Computed values

Formula & Symmetry & Theory & Result \\
\hline
PdRhO$_4$ & P2$_1$/c, #14 & r2SCAN & palladium 4d occupation number per atom 7.9; centroid of the occupied Pd 4d PDOS (E$_F$ = 0) -4.54 eV; rhodium 4d occupation number per atom 6.9; centroid of the occupied Rh 4d PDOS (E$_F$ = 0) -3.71 eV; oxygen 2p occupation number per atom 4.8; centroid of the occupied O 2p PDOS (E$_F$ = 0) -4.32 eV \\
Sr$_2$GaAsN & P2$_1$/m, #11 & HSE06 & calculated electronic band gap 0.00 eV \\